With r2SCAN with HSE06 band edges, we obtain for a substitutional vanadium impurity at the Ag site in RbAg3S2 (C2/m, monoclinic) (4i Wyckoff site with reduced coordinates (0.4, 0, 0.35)) (remark: further charges may be stable) a (3+/2+) defect level above the top of the valence band of 0.03 eV and a (3+/2+) defect level below the bottom of the conduction band of 1.11 eV.

With DD-RSH-CAM, we obtain for Sm on Ag's site in K2AgSbS4 (Pnn2) (remark: 4f levels left out) a (2+/0) defect level above the top of the valence band of 1.62 eV and a (2+/0) defect level below the bottom of the conduction band of 1.48 eV.

With r2SCAN with HSE06 band edges, we obtain for N on S's site in Cu2HgSnSe3S (Cm) a (0/1-) defect level above the top of the valence band of 0.07 eV and a (0/1-) defect level below the bottom of the conduction band of 0.34 eV.

Calculations on N on O's site in tetragonal LaOF (P4/nmm) with r2SCAN with HSE06 band edges yield a (0/1-) defect level above the top of the valence band of 2.19 eV and a (0/1-) defect level below the bottom of the conduction band of 4.17 eV.

With r2SCAN with HSE06 band edges, we obtain for a substitutional N impurity at the O site in BaGa2Si2O8 (C2/c, monoclinic) (Wyckoff position 8f (0.14, 0.12, 0.73)) a (1+/0) defect level above the top of the valence band of 1.43 eV, a (1+/0) defect level below the bottom of the conduction band of 4.57 eV, a (0/1-) defect level above the top of the valence band of 3.16 eV and a (0/1-) defect level below the bottom of the conduction band of 2.84 eV.

With DFT-HSE06, we obtain for interstitial O in LiNbO3-type ZnSnO3 (R3c) a (1+/0) defect level above the top of the valence band of 1.12 eV, a (1+/0) defect level below the bottom of the conduction band of 2.03 eV, a (0/2-) defect level above the top of the valence band of 2.73 eV and a (0/2-) defect level below the bottom of the conduction band of 0.42 eV.

With DFT-HSE06, we obtain for a substitutional P impurity at the Si site in SrCaSi (Pnma, orthorhombic) (remark: further charges may be stable) a (1+/0) defect level above the top of the valence band of 0.86 eV and a (1+/0) defect level below the bottom of the conduction band of 0.00 eV.

Calculations on a substitutional Sb impurity at the Ge site in Cu2HgGeTe2Se2 (C2, monoclinic) with DFT-HSE06 yield a (1+/0) defect level above the top of the valence band of 0.42 eV and a (1+/0) defect level below the bottom of the conduction band of 0.00 eV.

With DFT-HSE06, we obtain for S on the Cd site in Cd3BeS4 (P-43m, cubic) (remark: further charges may be stable) a (0/2-) defect level above the top of the valence band of 1.97 eV and a (0/2-) defect level below the bottom of the conduction band of 0.78 eV.

Calculations on As on the Si site in chalcopyrite MgSiAs2 with DFT-HSE06 yield a (1+/0) defect level above the top of the valence band of 1.33 eV, a (1+/0) defect level below the bottom of the conduction band of 0.48 eV, a (0/1-) defect level above the top of the valence band of 1.65 eV and a (0/1-) defect level below the bottom of the conduction band of 0.15 eV.

With DD-RSH-CAM, we obtain for a substitutional Al impurity at the Zr site in Ag2Zr(SeO3)2F2 (Cmce, orthorhombic) (remark: further charges may be stable) a (0/1-) defect level above the top of the valence band of 1.74 eV and a (0/1-) defect level below the bottom of the conduction band of 3.80 eV.

Calculations on a substitutional Ni impurity at the Ga site in CaGa2Se4 (I422, tetragonal) with DFT-HSE06 yield a (0/1-) defect level above the top of the valence band of 0.62 eV, a (0/1-) defect level below the bottom of the conduction band of 2.00 eV, a (1-/2-) defect level above the top of the valence band of 2.36 eV and a (1-/2-) defect level below the bottom of the conduction band of 0.26 eV.

With r2SCAN with HSE06 band edges, we obtain for the F self-interstitial in β-BaAlF5 a (1+/0) defect level above the top of the valence band of 1.08 eV, a (1+/0) defect level below the bottom of the conduction band of 8.60 eV, a (0/1-) defect level above the top of the valence band of 2.80 eV and a (0/1-) defect level below the bottom of the conduction band of 6.87 eV.

With DFT-HSE06, we obtain for a substitutional Cu impurity at the Mg site in MgSeO3 (Pnma, orthorhombic) a (0/1-) defect level above the top of the valence band of 2.84 eV and a (0/1-) defect level below the bottom of the conduction band of 2.78 eV.

With r2SCAN with HSE06 band edges, we obtain for a substitutional Al impurity at the Si site in Cu2HgSiSe2S2 (Fmm2, orthorhombic) a (0/1-) defect level above the top of the valence band of 0.04 eV and a (0/1-) defect level below the bottom of the conduction band of 1.28 eV.

Calculations on O on the N site in baddeleyite-type TaON with r2SCAN with HSE06 band edges (remark: further charges may be stable) yield a (1+/0) defect level above the top of the valence band of 3.10 eV and a (1+/0) defect level below the bottom of the conduction band of 0.02 eV.

Calculations on a substitutional Ta impurity at the Zr site in amorphous O-Zr-Al (18.2 at.% Zr and 18.2 at.% Al, balance O) (averaged over sites) with DFT-HSE06 (remark: this method failed its lab check; a learned potential made the glass) yield a (1+/0) defect level above the top of the valence band of 4.32 eV, a (1+/0) defect level below the bottom of the conduction band of 0.95 eV, a (0/1-) defect level above the top of the valence band of 4.82 eV, a (0/1-) defect level below the bottom of the conduction band of 0.45 eV, a (1+/1-) defect level above the top of the valence band of 4.57 eV and a (1+/1-) defect level below the bottom of the conduction band of 0.70 eV.

Calculations on a substitutional Y impurity at the Ba site in rock-salt BaS with r2SCAN+rVV10 with HSE06 band edges yield a (1+/0) defect level above the top of the valence band of 3.08 eV and a (1+/0) defect level below the bottom of the conduction band of 0.04 eV.

With r2SCAN with HSE06 band edges, we obtain for the Cd self-interstitial in zinc-blende CdS (remark: further charges may be stable) a (2+/1+) defect level above the top of the valence band of 2.00 eV, a (2+/1+) defect level below the bottom of the conduction band of 0.11 eV, a (1+/0) defect level above the top of the valence band of 2.08 eV and a (1+/0) defect level below the bottom of the conduction band of 0.03 eV.

With DD-RSH-CAM, we obtain for a substitutional Cl impurity at the O site in AuSeO3 (P-1, triclinic) (2i Wyckoff site with reduced coordinates (0.39, 0.06, 0.82)) a (1+/0) defect level above the top of the valence band of 1.64 eV and a (1+/0) defect level below the bottom of the conduction band of 1.53 eV.

With DFT-HSE06, we obtain for a substitutional C impurity at the O site in Na2PdO2 (Immm, orthorhombic) a (2+/1+) defect level above the top of the valence band of 0.10 eV, a (2+/1+) defect level below the bottom of the conduction band of 3.01 eV, a (1+/0) defect level above the top of the valence band of 0.69 eV, a (1+/0) defect level below the bottom of the conduction band of 2.42 eV, a (0/1-) defect level above the top of the valence band of 1.93 eV and a (0/1-) defect level below the bottom of the conduction band of 1.18 eV.

With DFT-HSE06, we obtain for the O self-interstitial in fergusonite LuNbO4 a (2+/0) defect level above the top of the valence band of 0.68 eV, a (2+/0) defect level below the bottom of the conduction band of 4.55 eV, a (0/2-) defect level above the top of the valence band of 2.81 eV and a (0/2-) defect level below the bottom of the conduction band of 2.41 eV.

Calculations on a substitutional La impurity at the Ca site in CaBi2O4 (C2/m, monoclinic) with r2SCAN with HSE06 band edges yield a (1+/0) defect level above the top of the valence band of 2.90 eV and a (1+/0) defect level below the bottom of the conduction band of 0.02 eV.

With DFT-r2SCAN, we obtain for a substitutional Zr impurity at the Ge site in amorphous O-Ge (33.3 at.% Ge, balance O) (averaged over sites) (remark: the same calculation in HSE06 failed its lab check; a learned potential made the glass) a (1+/0) defect level above the top of the valence band of -0.16 eV and a (0/1-) defect level above the top of the valence band of 4.32 eV.